We ran PBE on hexagonal RbSr(CO3)F [No. 187] and found that its unit cell volume (Z = 1) is 120.8 Å³.
When InGaMgO4 [R3m] is calculated with PBEsol, the unit cell volume (hexagonal axes) is 244.5 Å³ and the number of atoms in the cell is 21.
We ran Stillinger-Weber (force field) on Cd5Se2Te3 [R3m] and found that its unit cell volume (hexagonal axes) is 940.8 Å³ and its number of formula units Z is 3.
When hexagonal LaHg5 [No. 191] is calculated with PBE, the unit cell volume (Z = 1) is 163.1 Å³ and the volume per atom is 27.19 Å³.
We ran MACE-MPA-0 (machine-learned potential) on MgCdSn2O6 [R3] and found that its unit cell volume (hexagonal axes) is 375.3 Å³ and its number of formula units Z is 3.
We ran PBEsol on cubic Zn3CdSn8 [No. 221] and found that its unit cell volume is 303.0 Å³, its number of formula units Z is 1 and its volume per atom is 25.25 Å³.
We ran r2SCAN on LaMg3As3 [R3m] and found that its unit cell volume (hexagonal axes) is 497.5 Å³ and its number of atoms in the cell is 21.
We ran r2SCAN+U on Ca3LaCr2Ti2O12 [Pm] and found that its unit cell volume is 223.8 Å³ and its number of formula units Z is 1.
We ran PBE on Cd8S5Se3 [P3m1] and found that its unit cell volume is 439.3 Å³, its number of formula units Z is 1 and its volume per atom is 27.46 Å³.
When rhombohedral MgMn(CO3)2 [No. 148] is calculated with r2SCAN+U, the unit cell volume (hexagonal axes) is 293.7 Å³, the number of atoms in the cell is 30 and the volume per atom is 9.790 Å³.
When monoclinic Sr2TeSeV4O16 [No. 12] is calculated with optB88-vdW, the unit cell volume (Z = 2) is 729.9 Å³.
When cubic ordered Zn0.75Cd0.25Te [No. 215] is calculated with LDA, the unit cell volume (8 atoms) is 230.6 Å³.
When orthorhombic TiAs [No. 63] is calculated with PBEsol, the unit cell volume is 269.2 Å³ and the number of atoms in the cell is 16.
We ran r2SCAN on Zr6ON5 [C2/m] and found that its unit cell volume (Z = 2) is 289.9 Å³.
We ran rigid-ion Morse (force field) on orthorhombic ZnSn2O5 [No. 63] and found that its unit cell volume (32 atoms) is 412.1 Å³.
When trigonal ordered AlAs0.5Sb0.5 [No. 156] is calculated with MACE-MPA-0 (machine-learned potential), the unit cell volume is 105.5 Å³, the number of atoms in the cell is 4 and the volume per atom is 26.38 Å³.